Calculated properties

crystal; space group; method; remark; result
Fe4Ni2Pt; I4/mmm; DFT-r2SCAN; -; volume of the conventional unit cell (14 atoms) 170.9 Å³
NiGaP; F-43m; DFT-r2SCAN; -; "unit cell volume (Z = 4) 167.0 Å³; volume per atom 13.92 Å³"
SrPbZr2O6; Pmm2; SevenNet-l3i5 (machine-learned potential); -; "unit cell volume 150.9 Å³; number of formula units Z 1"
CuSnO2; P4/nmm; rev-vdW-DF2; -; volume of the unit cell (8 atoms) 117.7 Å³
Li2BaSi; Pmmn; DFT-HSE06; -; cell volume V (Z = 2) 195.9 Å³
Cd4As2I3; Pa-3; rev-vdW-DF2; -; volume of the unit cell (Z = 8) 2249 Å³
B2AsSb; P3m1; PET-OMAD-S (machine-learned potential); -; unit cell volume (Z = 1) 62.80 Å³
SnSe; Cmcm; DFT-PBE; -; cell volume (Z = 4) 222.0 Å³
BaMg2S3; Immm; DFT-r2SCAN; -; "volume of the conventional unit cell 276.7 Å³; number of atoms in the cell 12"
V4CrMn; P4/mmm; DFT-PBEsol; -; "cell volume V (6 atoms) 72.94 Å³; volume per atom 12.16 Å³"
rock-salt SrS; Fm-3m; DFT (LDA); -; "volume of the conventional unit cell 206.8 Å³; number of atoms in the cell 8"
WNbO4; Pmmm; CHGNet 0.3.0 (machine-learned potential); doubtful: it relaxed to a cell whose proportions differ from the given one's by over 8%; "unit cell volume 149.7 Å³; number of formula units Z 2"